Simulation summary

Calculations on In₂YKI₆ (R3, #146) with r²SCANh yield a cell volume (hexagonal axes) of 1399 Å³, a number of formula units Z of 3 and a volume per atom of 46.65 Å³.
With rev-vdW-DF2, we obtain for silicon monotelluride (P6₃/mmc, #194) a cell volume (Z = 2) of 100.4 Å³.
With r²SCAN+U, we obtain for AlMoO3 (P63/mmc) a cell volume of 105.7 Å³, a number of atoms in the cell of 10 and a volume per atom of 10.57 Å³.
Calculations on CsTa4Te6 (P-1) with r²SCAN+rVV10 yield a cell volume (22 atoms) of 722.7 Å³ and a volume per atom of 32.85 Å³.
With DFT-LDA, we obtain for NbTa₂B₄ (Immm, #71) a cell volume of 141.9 Å³, a number of formula units Z of 2 and a volume per atom of 10.13 Å³.
With GAM, we obtain for Hf₅C₄P (Immm, #71) a cell volume (20 atoms) of 266.6 Å³ and a volume per atom of 13.33 Å³.
With r²SCAN, we obtain for Cd₄PoSe₃ (I-42m, #121) a cell volume (Z = 2) of 495.2 Å³.
With HSE, we obtain for barium hexafluorozirconate (Fm-3m, #225) a cell volume (Z = 4) of 784.3 Å³.